Computed values

Formula, Symmetry, Functional, Remark, Magnetic moment [μB/formula unit]
monoclinic TlAg2CaF8, "P2/m, no. 10", r²SCAN, -, 1.00
hexagonal LiLaMnTe3, "P6322, no. 182", r²SCAN, -, 0.00
Si3Te2S, P-3m1, r2SCAN+rVV10, -, 0.00
tetragonal CaMg2Pt2, "I4/mmm, no. 139", r²SCAN, -, 0.00
tetragonal Fe7Ir, "I4/mmm, no. 139", r²SCAN, -, 20.03
orthorhombic KCu3Te3, "Fmmm, no. 69", r2SCAN+rVV10, -, 0.00
triclinic Hf4Mn2Fe3Co3, "P-1, no. 2", GGA-PBEsol, another spin order may be lower, 7.30
HfTaCoSi2, I-4m2, HSE06, another spin order may be lower, 2.51
orthorhombic BaZnSi2O6, "Pmmm, no. 47", r²SCAN, -, 0.00
MnFe2N3, I-4m2, r²SCAN, -, 0.00
Na4FeF7, F-43m, r²SCAN, another spin order may be lower, 5.00
orthorhombic Nb5CuB3, "Cmcm, no. 63", r²SCAN, -, 0.00
cubic Mn3Ge, "Pm-3m, no. 221", LDA, other calculations of this phase find no net moment, 4.81
orthorhombic SrNiGe2, "Cmcm, no. 63", r²SCAN, -, 0.00
Cs2LiCrH6, P-3m1, r²SCAN, -, 0.00
monoclinic PbCd3O2(OH)4F2, "P2/m, no. 10", r2SCAN+rVV10, -, 0.00
FrUI6, C2, r2SCAN+U, -, 0.00
NaCl-type SnTe, -, vdW-DF3-opt2, -, 0.00
monoclinic Ag3Ni3TeO8, "C2/m, no. 12", r2SCAN+U, -, 1.32
RuMn2Al3, P4/mmm, LDA, another spin order may be lower, 3.94
RuNbO4, Cmmm, GGA-PBEsol, -, 0.26
monoclinic La2PNSe4, "P21/c, no. 14", r²SCAN, -, 0.00
hexagonal CaGaAl, "P-6m2, no. 187", r²SCAN, -, 0.00
tetragonal BaTiN2, "P4/nmm, no. 129", HSE06, -, 0.00